Calculated properties

| Crystal | Space group | Theory | Remark | Result |
|---|---|---|---|---|
| KBiTiO4 | P4/nmm | MACE-MPA-0 (machine-learned potential) | - | unit-cell volume (14 atoms) 202.3 Å³; volume per atom 14.45 Å³ |
| Ta2TiSiC4 | P3m1 | DFT (PBEsol) | - | unit-cell volume 102.0 Å³; number of atoms in the cell 8 |
| La5Ir2O12 | C2/m | DFT (r2SCAN) | - | unit-cell volume (38 atoms) 586.0 Å³ |
| Cs2LiOCl | P4/mmm | DFT (LDA) | - | unit-cell volume 126.5 Å³; number of atoms in the cell 5 |
| FrRb2Ag3P2 | R-3m | PET-MAD-S 1.6 (machine-learned potential) | - | unit-cell volume (hexagonal axes) 727.8 Å³; number of atoms in the cell 24 |
| MoWS4 | P-6m2 | GFN1-xTB (tight binding) | doubtful: it relaxed to a cell whose proportions differ from the given one's by over 8% | unit-cell volume 103.8 Å³; number of atoms in the cell 6; volume per atom 17.30 Å³ |
| ThIrZn | P-62m | DFT (r2SCAN) | - | unit-cell volume (Z = 3) 184.0 Å³ |
| YNbO4 | F-43m | WC | - | unit-cell volume 767.9 Å³; number of formula units Z 4 |
| La3Te4 | I-43d | r2SCANh | - | unit-cell volume (Z = 4) 912.8 Å³ |
| MgCd4S5 | I-4m2 | DFT (PBEsol) | - | unit-cell volume 485.0 Å³; number of formula units Z 2; volume per atom 24.25 Å³ |
| ordered CuIn0.5Ga0.5SeO | Fmm2 | DFT (r2SCAN) | - | unit-cell volume (32 atoms) 549.8 Å³ |
| TiNiRhIn | I-4m2 | DFT (r2SCAN) | - | unit-cell volume 118.3 Å³; number of formula units Z 2; volume per atom 14.79 Å³ |